Calculated properties

Task: estimate the r²SCAN result for Ca₂Pt₄CuAs₃ in P4̄m2.
Answer: electrons per atom (filled shells, As 4p) 3.8 and band centre from the Fermi level (filled shells, As 4p) -4.67 eV

Task: estimate the r2SCAN+rVV10 result for C₁₄H₉BrN₂O₂ in P2₁.
Answer: electron mass (along b) 11 m_e and electron mass (at 19° from c) 16 m_e

Task: estimate the r2SCAN+rVV10 result for SiO₂-doped TiO₂ glass (10 mol% SiO₂) (remark: a learned potential made the glass; this method failed its lab check; its conductivities tend to be low).
Answer: Allen-Feldman thermal conductivity (100 K) 0.520 W/(m K), Allen-Feldman thermal conductivity (150 K) 0.766 W/(m K), Allen-Feldman thermal conductivity (200 K) 0.945 W/(m K), Allen-Feldman thermal conductivity (250 K) 1.07 W/(m K), Allen-Feldman thermal conductivity (400 K) 1.28 W/(m K) and Allen-Feldman thermal conductivity (500 K) 1.35 W/(m K)

Q: What does r2SCAN+U give for CrTiIrO6 in P42nm?
A: The magnetic moment is 0.11 μB/atom.